DFT results

According to PBEsol+DMFT, CrIrCo$_2$ (space group Cmcm) has a coefficient of the T-linear term in the electronic heat capacity of 17.492 mJ/(mol K²). At the r2SCAN meta-GGA level, CsCl-type ScRu shows an isotropically averaged linear thermal expansion coefficient (TEC) at 300 K of 8.659 ppm/°C, a Gruneisen gamma at 300 K of 1.627, a constant-pressure heat capacity (Cp) at 300 K of 48.46 J/(mol K) and an entropy at 298.15 K of 63.34 J/(mol K).